Within DFT (r2SCAN), Ti3Co5Ni15P6 in R3m (remark: the magnetic order is undecided) is found to have a largest local moment of 0.36 μ_B, a μ<sub>0M</sub> of 0.00 T, an absolute value of the spin polarization at E<sub>F</sub> of 2 % and an energy advantage of parallel spin alignment over the best alternative arrangement of -1 meV per magnetic atom.